At the r2SCAN+SOC level, InHfF₅ (Imm2, no. 44) shows a volume of the conventional unit cell (14 atoms) of 298.1 Å³ and a volume per atom of 21.29 Å³.
According to AM05, CsSrI₃ (Pm3̄m, no. 221) has a conventional cell volume (Z = 1) of 253.6 Å³ and a volume per atom of 50.72 Å³.
At the HSE06 level, MnZn₄Cd₂ (I4/mmm, no. 139) (remark: not the ground state) shows a volume of the unit cell (14 atoms) of 263.4 Å³.
At the optB88-vdW level, SnGe₂ (Imm2, no. 44) shows a unit cell volume (Z = 4) of 338.0 Å³.